DFT results

[MACE-MPA-0 (machine-learned potential)] ZnAl₂SiO₆ [R3, No. 146]: unit-cell volume (hexagonal axes) = 269.2 Å³, number of atoms in the cell = 30